Q: What does r²SCAN give for Ba3IBr2F3 (P4/nmm)?
A: The V/N is 26.9 Å³/atom.

Task: estimate the SevenNet-l3i5 (machine-learned potential) result for CuZn₂O₃ (I4/mmm, #139).
Answer: lowest ω_opt(Γ) (< 0 if imaginary) 108.8 cm^-1

Q: What does r²SCAN give for αII-VO(PO₄)?
A: The calculated density is 3.37 g cm⁻³, the E_hull (compound itself excluded from the hull) is -76 meV atom⁻¹ and the cohesive energy of the solid is 5.61 eV per atom.

Q: What does r²SCAN give for RbNaLi₂O₂ (P4/nmm, #129)?
A: The calculated density is 3.26 g cm⁻³ and the cohesive energy of the solid is 3.30 eV per atom.